First-principles data

Q: What does r2SCAN give for TaNbRhIr (I-4m2)?
A: The formation energy is -0.6 eV/atom.

Q: What does r2SCAN give for tetragonal RhLaSi (P4/nmm)?
A: The formation energy is -1.0 eV/atom.

Task: estimate the LDA result for CaMgAg (I4mm).
Answer: formation energy -0.2 eV/atom

Task: estimate the r2SCAN result for trigonal Ga$_{6}$Ba$_{5}$H$_{2}$ (P$\bar{3}$c1).
Answer: formation energy -0.6 eV/atom

Task: estimate the r2SCAN result for V2Mn3Ga (P-3m1).
Answer: formation energy -0.3 eV/atom

Task: estimate the r2SCAN+U result for triclinic Ti$_{4}$MnNiZnMgO$_{12}$ (P1).
Answer: formation energy -2.8 eV/atom

Task: estimate the HSE06+D3(BJ) result for triclinic C$_{3}$H$_{5}$NS$_{2}$ (P$\bar{1}$) (remark: doubtful: it includes the strain energy of another functional's geometry).
Answer: formation energy -0.1 eV/atom

Task: estimate the r2SCAN+rVV10 result for monoclinic C$_{23}$H$_{19}$N$_{3}$S$_{2}$ (C2).
Answer: formation energy 0.0 eV/atom

Q: What does vdW-DF2 give for cubic Ni$_{4}$LaSr (F$\bar{4}$3m)?
A: The formation energy is -0.3 eV/atom.

Task: estimate the r2SCAN result for monoclinic Co$_{3}$Fe$_{3}$Mn$_{2}$Hf$_{4}$ (C2/m) (remark: doubtful: it includes the strain energy of another functional's geometry).
Answer: formation energy -0.2 eV/atom

Q: What does r2SCAN+rVV10 give for Tl3TeCl7 (Cm)?
A: The formation energy is -1.0 eV/atom.

Task: estimate the r2SCAN result for tetragonal MoRh$_{2}$O$_{6}$ (P4$_{2}$/mnm).
Answer: formation energy -1.4 eV/atom

Q: What does r2SCAN give for Hf6Os5Ag2 (I4/mmm)?
A: The formation energy is -0.6 eV/atom.

Q: What does r2SCAN give for HfPtGe (P63mc)?
A: The formation energy is -0.9 eV/atom.

Task: estimate the r2SCAN result for hexagonal ZrBaAs$_{2}$ (P6$_{3}$/mmc).
Answer: formation energy -1.3 eV/atom

Task: estimate the r2SCAN result for hexagonal InZnBa (P6$_{3}$/mmc).
Answer: formation energy -0.4 eV/atom